First-principles data

| compound | symmetry | case | theory | closest separation of the Hf atom pair [Å] |
|---|---|---|---|---|
| HfMo11Ge4 | Cc, No. 9 | two solute atoms far from each other | r2SCAN | 4.646 |